Q: What does the Bethe-Salpeter equation (on r2SCAN's bands) give for Ba4Nb2O9 [P63/m, #176]?
A: The total oscillator strength of the first bright exciton is 0.11 per nm³, the height of the lowest singlet exciton above the lowest triplet is 120.9 meV, the best-polarised oscillator strength of the first bright exciton is 0.3 per nm³, the binding energy of the lowest singlet exciton by the Bethe-Salpeter equation is 1.250 eV, the height of the first bright exciton above the lowest singlet is 419 meV and the separation of the lowest singlet from the first that isn't dark is 219 meV.

Task: estimate the the Bethe-Salpeter equation (on r2SCAN's bands) result for strontium hydride chloride (SrHCl) [P4/nmm, #129].
Answer: total oscillator strength of the first bright exciton 0.87 per nm³, height of the lowest singlet exciton above the lowest triplet 441.0 meV, binding energy of the lowest singlet exciton by the Bethe-Salpeter equation 0.559 eV and height of the first bright exciton above the lowest singlet 0.000 meV